First-principles data

cubic Cs2KLuI6 (#225) was studied in r²SCAN+rVV10, where its calculated lowest direct energy gap with spin–orbit effects equals 3.67 eV.
Within r2SCAN, PbYF7 (P21) is found to have a calculated lowest direct energy gap with spin–orbit effects of 3.76 eV.
Within r2SCAN, Ra2ZnTeO6 (Fm-3m) is found to have a calculated lowest direct energy gap with spin–orbit effects of 1.19 eV.
Within r2SCAN, monoclinic Na3Sc2SbS6 (#12) is found to have a calculated lowest direct energy gap with spin–orbit effects of 2.28 eV.
orthorhombic Na2TlLaF8 (#47) was studied in r2SCAN, where its calculated lowest direct energy gap with spin–orbit effects equals 3.79 eV.
ScOI (C2/m) was studied in r²SCAN+rVV10, where its calculated lowest direct energy gap with spin–orbit effects equals 2.28 eV.
trigonal KLiSnCl6 (#163) was studied in r²SCAN+rVV10, where its calculated lowest direct energy gap with spin–orbit effects equals 3.63 eV.
NaCuSnCl6 (P-31c) was studied in r²SCAN+rVV10, where its calculated lowest direct energy gap with spin–orbit effects equals 0.71 eV.
Re3Se4Cl (P-1) was studied in r²SCAN+rVV10, where its calculated lowest direct energy gap with spin–orbit effects equals 1.37 eV.
monoclinic Na2SrThS4 (#10) was studied in r²SCAN+rVV10, where its calculated lowest direct energy gap with spin–orbit effects equals 2.74 eV.
Within r²SCAN+rVV10, monoclinic Sr2SnAsP (#11) is found to have a calculated lowest direct energy gap with spin–orbit effects of 0.82 eV.
Within r²SCAN+rVV10, monoclinic RbAuPSeS2 (#12) is found to have a calculated lowest direct energy gap with spin–orbit effects of 1.67 eV.